Computed values

Q: What does HSE06 give for Li2TiSnO5 (P4/nmm)?
A: The computed energy gap is 5.07 eV.

Task: estimate the PBEsol result for Rb2TlIBr2 (P-3m1).
Answer: formation energy per atom -1.31 eV atom⁻¹

Q: What does LDA give for the (110) face of WNi (P4/mmm) (9.3-Å-thick slab)?
A: The DOS near E_F (about ±0.2 eV) is 0.967 states/eV per atom.

Task: estimate the r2SCAN result for Al6PSb5 (Pm).
Answer: m_h* (harmonic average over directions) 0.216 m_e

Q: What does PBE give for ordered Sn0.25Si0.75O2 (Immm) (remark: doubtful: the cell and its end members may not have kept one structure)?
A: The alloy formation enthalpy from the P42/mnm parent compounds SnO2 and SiO2 is 125.6 meV atom⁻¹.

Q: What does r²SCAN+rVV10 give for Ba2CuUO6 (I4/m)?
A: The compression modulus is 113 GPa.

Task: estimate the PBE result for Ti3MnN (Pm-3m).
Answer: largest local moment 3.05 Bohr magnetons, magnetic polarization J 0.40 T, spin polarization ratio at the Fermi energy (absolute value) 30 % and E(lowest non-FM order) − E(FM) 64 meV per magnetic atom

Q: What does PET-MAD give for the (131) face of LaNiGa2 (Cmcm)?
A: The transition-state energy for NH3 dissociation (MLIP energies and geometries) is 0.08 eV, the MLIP molecular adsorption energy of NH3 (MLIP-relaxed structures) is -0.92 eV and the E_ads(dissociated NH3, adjacent fragments, MLIP//MLIP) is -1.01 eV.